{"formula": "InLiSiO4 olivine", "xc": "the Bethe-Salpeter equation (on r2SCAN's bands)", "total oscillator strength of the lowest bright exciton [per nm³]": 0.59, "ΔE_ST [meV]": 85.9, "polarization-maximized oscillator strength of the lowest bright excitonic transition [per nm³]": 1.8, "Bethe-Salpeter binding energy E_b of the first singlet exciton [eV]": 0.563, "energy of the first bright exciton relative to the lowest singlet exciton [meV]": 309, "energy of the first non-dark singlet exciton relative to the lowest singlet [meV]": 309}
{"formula": "CaNH", "sg": "I4mm", "xc": "the Bethe-Salpeter equation (on r2SCAN's bands)", "total oscillator strength of the lowest bright exciton [per nm³]": 0.68, "ΔE_ST [meV]": 32.6, "Bethe-Salpeter binding energy E_b of the first singlet exciton [eV]": 0.250, "energy of the first bright exciton relative to the lowest singlet exciton [meV]": 0.000}
{"formula": "orthorhombic BrCl", "sg": "No. 63", "xc": "the Bethe-Salpeter equation (on r2SCAN's bands)", "total oscillator strength of the lowest bright exciton [per nm³]": 16.80, "ΔE_ST [meV]": 574.9, "Bethe-Salpeter binding energy E_b of the first singlet exciton [eV]": 1.302, "energy of the first bright exciton relative to the lowest singlet exciton [meV]": 991}
{"formula": "tetragonal Sc2VO8As", "sg": "No. 119", "xc": "the Bethe-Salpeter equation (on r2SCAN's bands)", "total oscillator strength of the lowest bright exciton [per nm³]": 0.71, "ΔE_ST [meV]": 313.1, "polarization-maximized oscillator strength of the lowest bright excitonic transition [per nm³]": 2.1, "Bethe-Salpeter binding energy E_b of the first singlet exciton [eV]": 1.357, "energy of the first bright exciton relative to the lowest singlet exciton [meV]": 286}
{"formula": "cubic Cs2ZnOsC6N6", "sg": "No. 225", "xc": "the Bethe-Salpeter equation (on r2SCAN's bands)", "total oscillator strength of the lowest bright exciton [per nm³]": 2.53, "polarization-maximized oscillator strength of the lowest bright excitonic transition [per nm³]": 2.5, "Bethe-Salpeter binding energy E_b of the first singlet exciton [eV]": 1.790, "energy of the first bright exciton relative to the lowest singlet exciton [meV]": 463, "energy of the first non-dark singlet exciton relative to the lowest singlet [meV]": 463}